CuGa2GeO6 (space group P1) by r2SCAN -> electron effective mass 4.00 electron masses
AgPSe2 (space group P212121) by r²SCAN+rVV10 -> electron effective mass 1.20 electron masses
Rb2CaCd2Te4 (space group C2/m) by r²SCAN+rVV10 -> electron effective mass 0.36 electron masses
Ba₃ScAlBi₄ (space group #8) by r2SCAN (remark: doubtful) -> electron effective mass 0.26 electron masses
GaSeBr7 (space group Pc), -1% uniaxial strain along [100] by r²SCAN+D3(BJ) -> electron effective mass 1.58 electron masses
C₁₃H₁₃F₂NO₅ (space group #2) by r²SCAN+rVV10 -> electron effective mass 12.00 electron masses
C15H11NO3 (space group P-1) by r²SCAN+rVV10 -> electron effective mass 6.00 electron masses
NaAc3Co2O9 (space group P321) by r²SCAN+U -> electron effective mass 1.30 electron masses
NaLaTe₂O₈ (space group #82) by r2SCAN -> electron effective mass 0.54 electron masses
RbPtO6Cl (space group P312) by PBEsol (remark: doubtful) -> electron effective mass 1.79 electron masses
C₄H₆ (space group #12), (001) in-plane biaxial strain of -2.25% by HSE06+D3(BJ) -> electron effective mass 0.65 electron masses
Pr2O2(CN2) (space group P-3m1) by r2SCAN -> electron effective mass 1.10 electron masses
Na₂P₂S₆ (space group #11) by r2SCAN -> electron effective mass 2.60 electron masses
BiSc₃In₂N₆ (space group #156) by PBEsol -> electron effective mass 0.44 electron masses
Cd₂SnSe₂S₂ (space group #1) by HSE06 -> electron effective mass 0.19 electron masses
CsLiSiAs₂ (space group #67) by r²SCAN+rVV10 -> electron effective mass 0.54 electron masses
CsOH·2H₂O (space group #29) by r2SCAN -> electron effective mass 0.45 electron masses
anatase (TiO₂), under +1.12% shear between [001] and [100] by GFN1-xTB (tight binding) (remark: doubtful) -> electron effective mass 1.06 electron masses; vs lab value: unstrained TiO2 (anatase, I41/amd): electron mass 1 m_e (single crystal)
Ba₂InSbS₅ (space group #36) by r²SCAN+rVV10 -> electron effective mass 0.46 electron masses
Tl6IBr5 (space group C2/m) by r²SCAN+rVV10 -> electron effective mass 0.33 electron masses
TiBrCl3 (space group Pmn21) by r²SCAN+rVV10 -> electron effective mass 17.00 electron masses
Y2SeO6 (space group I-42m) by r2SCAN -> electron effective mass 0.73 electron masses
CdBeSe2 (space group Cm) by r2SCAN -> electron effective mass 0.18 electron masses
C₁₄H₁₂N₂O₃S (space group #2) by r²SCAN+rVV10 -> electron effective mass 3.10 electron masses
CsLiZnTe₂ (space group #119) by HLE17 -> electron effective mass 0.26 electron masses
cubic SiP₂O₇ (space group #205) by r2SCAN -> electron effective mass 0.53 electron masses
CsBa2Nb3O10 (space group P4/mmm) by r2SCAN -> electron effective mass 0.46 electron masses
LiScVCl6 (space group P-31c) by r²SCAN+U -> electron effective mass 6.20 electron masses
C26H16Se2 (space group P2/c) by r²SCAN+D3(BJ) -> electron effective mass 2.25 electron masses
Ga4PAs2Sb (space group P-4m2) by PBEsol -> electron effective mass 0.03 electron masses
chalcopyrite CdSiAs₂ by r2SCAN -> electron effective mass 0.09 electron masses
half-Heusler HoAuSn by r2SCAN -> electron effective mass 0.38 electron masses